First-principles data

Fe1 Mn1 Ni3 Pd2 Pt1 (space group Pm)
functional: PET-OMat-S (machine-learned potential)
cell volume V (8 atoms): 106.0 Å³
volume per atom: 13.25 Å³

Co1 In8 Y2 (space group P4/mmm)
functional: r²SCAN
unit cell volume (Z = 1): 252.1 Å³

Al2 Pd5 (space group C2/c)
functional: GGA-PBEsol
volume of the conventional unit cell: 401.1 Å³
number of atoms in the cell: 28
volume per atom: 14.32 Å³

N2 Ta1 W1 (space group Imm2)
functional: PET-OMat-S (machine-learned potential)
unit cell volume: 170.9 Å³
number of atoms in the cell: 16

antifluorite magnesium stannide (space group Fm$\bar{3}$m)
functional: r²SCAN
unit cell volume (Z = 4): 310.0 Å³

Pb$_2$ZrTiO$_6$ (PZT 50/50) (space group P4mm)
functional: r²SCAN
unit cell volume (10 atoms): 137.9 Å³
volume per atom: 13.79 Å³

Mo1 N7 (space group P4mm)
functional: GGA-PBEsol
unit cell volume: 165.6 Å³
number of atoms in the cell: 8
volume per atom: 20.70 Å³

Al1 La2 Lu1 O6 (space group C2/m)
functional: SevenNet-0 (machine-learned potential)
unit cell volume: 259.0 Å³
number of formula units Z: 2

GaAl3N3As (space group Pm)
functional: MS-PBEl
volume of the conventional unit cell (Z = 1): 107.0 Å³

Mo1 Nb1 Sb2 Te5 Ti1 (space group Cm)
functional: r2SCAN+rVV10
unit cell volume (40 atoms): 933.2 Å³

Hg4 S1 Te3 (space group P$\bar{4}$3m)
functional: PET-OMAD-S (machine-learned potential)
unit cell volume: 257.3 Å³
number of formula units Z: 1
volume per atom: 32.17 Å³

CuTe (copper monotelluride) (space group P4$_2$/mnm)
functional: HSE06
volume of the conventional unit cell (Z = 4): 202.7 Å³
volume per atom: 25.34 Å³

α-Ta2C (space group P-3m1)
functional: HSEsol
cell volume: 40.53 Å³
number of formula units Z: 1

Se (selenium) (space group P3$_1$21)
functional: PBE+D3(BJ)
unit cell volume: 73.21 Å³
number of atoms in the cell: 3
volume per atom: 24.40 Å³

O2 Pb1 Rb1 (space group P$\bar{1}$)
functional: r²SCAN
cell volume V (Z = 4): 314.7 Å³

Hf3 Mg2 O10 Ti1 (space group Cm)
functional: r²SCAN
unit cell volume: 405.4 Å³
number of formula units Z: 2

Cd2 Ge4 Mn3 Re3 (space group Cmmm)
functional: HISS
unit cell volume: 431.2 Å³
number of atoms in the cell: 24

monoclinic indium germanate
functional: MACE-MPA-0 (machine-learned potential)
volume of the conventional unit cell (22 atoms): 296.5 Å³

Pb3 Se1 Sn2 Te4 (space group Cm)
functional: PET-MAD-S 1.6 (machine-learned potential)
cell volume (Z = 2): 665.3 Å³

Ag8 Sn3 (space group C2/m)
functional: r²SCAN
unit cell volume (22 atoms): 420.9 Å³

Co1 Pd3 (space group R$\bar{3}$m)
functional: r²SCAN
unit cell volume (hexagonal axes): 168.7 Å³
number of formula units Z: 3
volume per atom: 14.06 Å³

Ag5 Au1 Ti4 (space group Amm2)
functional: GGA-PBEsol
conventional cell volume: 331.3 Å³
number of formula units Z: 2
volume per atom: 16.57 Å³

Ag1 Cs2 Nb1 Se4 (space group Fddd)
functional: r²SCAN
unit cell volume (64 atoms): 2315 Å³

pilsenite (Bi$_4$Te$_3$)
functional: HSE12s
conventional cell volume (hexagonal axes, Z = 3): 738.2 Å³

As5 Pd6 Th3 (space group Pmmn)
functional: r²SCAN
conventional cell volume: 539.3 Å³
number of formula units Z: 2

Ir9 Ta1 V2 (space group P4/mmm)
functional: SevenNet-0 (machine-learned potential)
volume of the conventional unit cell (12 atoms): 174.4 Å³

C1 Ge1 Zr2 (space group R$\bar{3}$m)
functional: PET-MAD-S 1.6 (machine-learned potential)
unit cell volume (hexagonal axes): 198.6 Å³
number of atoms in the cell: 12
volume per atom: 16.55 Å³

3R-WS2 (space group R3m)
functional: LDA
volume of the unit cell (hexagonal axes, Z = 3): 154.2 Å³

C2 F3 N1 (space group Pnma)
functional: HSE06+D3
unit cell volume (24 atoms): 391.9 Å³

NiCuTe (space group F-43m)
functional: MACE-MPA-0 (machine-learned potential)
volume of the conventional unit cell: 200.7 Å³
number of atoms in the cell: 12

NiAs-type niobium monosulfide (space group P6$_3$/mmc)
functional: AM05
volume of the conventional unit cell: 60.53 Å³
number of atoms in the cell: 4
volume per atom: 15.13 Å³

Zn4SiO6 (space group I-4)
functional: HSE06
unit-cell volume (22 atoms): 255.9 Å³
volume per atom: 11.63 Å³